Calculated properties

Calculations on KTaI6 (F-43m) with r²SCAN+rVV10 yield a K 3p PDOS per atom integrated over occupied states of 6.0, a barycentre of the filled part of the K 3p band referenced to the valence band edge Ev of -13.79 eV, a Ta 5d PDOS per atom integrated over occupied states of 3.6, an I 5p PDOS per atom integrated over occupied states of 5.3 and a barycentre of the filled part of the I 5p band referenced to the valence band edge Ev of -1.85 eV.